Simulation summary

[r2SCAN meta-GGA] Zn3GaRhO6 in R3m: EFG tensor eigenvalue Vzz for Ga = -2.10 ×10²¹ V/m², Ga quadrupolar asymmetry parameter ηQ = 0.00, modulus of the gallium nuclear quadrupole coupling e²Qq/h = 8.68 MHz, highest Ga NQR frequency = 4.34 MHz, EFG tensor eigenvalue Vzz for Rh = -3.69 ×10²¹ V/m², Rh quadrupolar asymmetry parameter ηQ = 0.00
[r2SCAN meta-GGA] Ac4O4(PO4)Cl in Pmn21: EFG tensor eigenvalue Vzz for P = 0.73 ×10²¹ V/m², P quadrupolar asymmetry parameter ηQ = 0.10, EFG tensor eigenvalue Vzz for Cl = -4.30 ×10²¹ V/m², Cl quadrupolar asymmetry parameter ηQ = 0.35, modulus of the chlorine nuclear quadrupole coupling e²Qq/h = 8.49 MHz, highest Cl NQR frequency = 4.33 MHz
[r²SCAN+rVV10] BaAgVTe3 in P21/m: EFG tensor eigenvalue Vzz for Ag = 1.00 ×10²¹ V/m², Ag quadrupolar asymmetry parameter ηQ = 0.46, EFG tensor eigenvalue Vzz for Ba = 2.72 ×10²¹ V/m², Ba quadrupolar asymmetry parameter ηQ = 0.63, modulus of the barium nuclear quadrupole coupling e²Qq/h = 15.5 MHz, highest Ba NQR frequency = 8.25 MHz
[r2SCAN meta-GGA] HfWCr in Imma: EFG tensor eigenvalue Vzz for Hf = 5.08 ×10²¹ V/m², Hf quadrupolar asymmetry parameter ηQ = 0.76, modulus of the hafnium nuclear quadrupole coupling e²Qq/h = 414 MHz, highest Hf NQR frequency = 83.3 MHz, EFG tensor eigenvalue Vzz for W = -5.39 ×10²¹ V/m², W quadrupolar asymmetry parameter ηQ = 0.28
[r2SCAN meta-GGA] Cu2C2N3H2Br2 in C2/c: EFG tensor eigenvalue Vzz for C = -2.12 ×10²¹ V/m², C quadrupolar asymmetry parameter ηQ = 0.45, EFG tensor eigenvalue Vzz for H = 2.91 ×10²¹ V/m², H quadrupolar asymmetry parameter ηQ = 0.09, modulus of the hydrogen nuclear quadrupole coupling e²Qq/h = 0.201 MHz, highest H NQR frequency = 0.156 MHz
[r²SCAN+U+rVV10] RbK2TiCl6 in P1: EFG tensor eigenvalue Vzz for Rb = 1.75 ×10²¹ V/m², Rb quadrupolar asymmetry parameter ηQ = 0.24, modulus of the rubidium nuclear quadrupole coupling e²Qq/h = 5.65 MHz, highest Rb NQR frequency = 2.85 MHz, EFG tensor eigenvalue Vzz for Ti = 9.06 ×10²¹ V/m², Ti quadrupolar asymmetry parameter ηQ = 0.09
[r²SCAN+rVV10] C14H18O10S2 in P-1: EFG tensor eigenvalue Vzz for S = -21.4 ×10²¹ V/m², S quadrupolar asymmetry parameter ηQ = 0.51, modulus of the sulfur nuclear quadrupole coupling e²Qq/h = 35.9 MHz, highest S NQR frequency = 18.7 MHz
[r²SCAN+rVV10] KSrVSe4 in P21/m: EFG tensor eigenvalue Vzz for K = 0.39 ×10²¹ V/m², K quadrupolar asymmetry parameter ηQ = 0.18, modulus of the potassium nuclear quadrupole coupling e²Qq/h = 0.575 MHz, highest K NQR frequency = 0.289 MHz, EFG tensor eigenvalue Vzz for Sr = 3.57 ×10²¹ V/m², Sr quadrupolar asymmetry parameter ηQ = 0.71